First-principles data

| Crystal | Space group | Functional | Remark | Result |
|---|---|---|---|---|
| MnCrSe<sub>2</sub>Br | Pnma, No. 62 | r2SCAN meta-GGA | - | total spin moment 8.0 μB per formula unit |
| BiHg<sub>2</sub>F<sub>5</sub> | Pmc2<sub>1</sub>, No. 26 | r2SCAN meta-GGA | - | magnetic moment 0.00 μB per formula unit |
| Ca<sub>4</sub>AgAsSe<sub>2</sub> | I4/mmm, No. 139 | r2SCAN+rVV10 | - | magnetic moment per formula unit 0.00 μB |
| YNi<sub>2</sub>B<sub>2</sub>C | I4/mmm, No. 139 | r2SCAN+D4 | - | magnetic moment 0.00 μB per formula unit |
| W<sub>2</sub>FeB<sub>2</sub> | Immm, No. 71 | r2SCAN meta-GGA | the magnetic order is undecided | net moment per formula unit 0.00 μB |
| NO<sub>2</sub>ClF<sub>2</sub> | P1, No. 1 | r2SCAN+D4 | - | magnetic moment 0.00 μB/formula unit |
| Pd<sub>3</sub>Au<sub>7</sub> | Cm, No. 8 | r2SCAN meta-GGA | - | total spin moment 0.00 μB per formula unit |
| FeCoAu | Pmm2, No. 25 | r2SCAN meta-GGA | another spin order may be lower | total spin moment 4.90 μB per formula unit |
| Gd<sub>3</sub>Al<sub>4</sub>SiO<sub>11</sub>N | F222, No. 22 | r2SCAN meta-GGA | the magnetic order is undecided | magnetic moment per formula unit 0.00 μB |
| SrBiFeNbO6 | R3 | B1WC | another spin order may be lower | net magnetic moment 4.0 μB per formula unit |
| GaSnTaS5 | P1 | r2SCAN+rVV10 | the magnetic order is undecided | total magnetic moment 0.10 μB per formula unit |
| LiCoS<sub>2</sub> | I-42d, No. 122 | r2SCAN meta-GGA | - | magnetic moment 0.1 μB/formula unit |
| ClF·HF | P2<sub>1</sub>, No. 4 | rev-vdW-DF2 | - | net moment per formula unit 0.00 μB |
| Y<sub>16</sub>Mo<sub>15</sub>O<sub>48</sub>Te | P-1, No. 2 | r2SCAN+U | - | total spin moment 2.00 μB/formula unit |
| YRu<sub>2</sub>As<sub>2</sub> | I4/mmm, No. 139 | r2SCAN meta-GGA | - | magnetic moment per formula unit 0.00 μB |
| Dy<sub>5</sub>Pd<sub>2</sub>Pb | I4/mcm, No. 140 | r2SCAN meta-GGA | 4f moments left out | magnetic moment per formula unit 0.00 μB |
| Li<sub>2</sub>VO<sub>3</sub>Cl | P2<sub>1</sub>/m, No. 11 | r2SCAN+rVV10 | - | magnetic moment 0.00 μB per formula unit |
| Y<sub>2</sub>InAl<sub>3</sub> | P6<sub>3</sub>/mmc, No. 194 | r2SCAN meta-GGA | - | net magnetic moment 0.00 μB per formula unit |
| TlTiO(AsO4) | Pna21 | HSE06 hybrid DFT | - | total magnetic moment 0.00 μB/formula unit |
| CoCu | C2/m, No. 12 | r2SCAN meta-GGA | another spin order may be lower | magnetic moment per formula unit 1.74 μB |
| AuNi<sub>3</sub> | Pm-3m, No. 221 | HSE06 hybrid DFT | another spin order may be lower | total magnetic moment per formula unit 2.50 μB |
| MgCuSi | Pnma, No. 62 | r2SCAN meta-GGA | - | total magnetic moment 0.00 μB per formula unit |
| ScZrTc | P4/mmm | r2SCAN+rVV10 | the magnetic order is undecided | total spin moment per formula unit 0.00 μB |
| BaCuPuTe<sub>4</sub> | P2<sub>1</sub>/m, No. 11 | r2SCAN+rVV10 | - | magnetic moment per formula unit 0.00 μB |